Calculated properties

P<sub>2</sub>PtU in P4/nmm, tetragonal | DFT (LDA) | magnetic moment: 0.1 μB per atom
AlV<sub>5</sub>W<sub>2</sub> in I4/mmm, tetragonal | DFT (r2SCAN) | ħω_p (intraband, unscreened): 4.60 eV | smallest principal value of unscreened ħω_p: 4.52 eV | first (lowest) plasmon energy: 21.90 eV | localised surface plasmon Q factor (−ε<sub>1</sub>/ε<sub>2</sub>) for 633 nm light: 0.11 | total solar absorptance of an opaque surface: 38 % | visible transmittance T<sub>vis</sub> at a film thickness of 10 nm: 21 %
Cd<sub>3</sub>La<sub>2</sub>Y in P-3m1, trigonal | PET-MAD-S 1.6 (machine-learned potential) | polycrystalline shear wave velocity: 1.591 km s⁻¹ | Debye temperature from elastic constants: 173.9 K
Ca4PtGa3 in Pmm2 | DFT (r2SCAN) | position of the reflectivity dip: 490 nm | dip reflectance: 43 %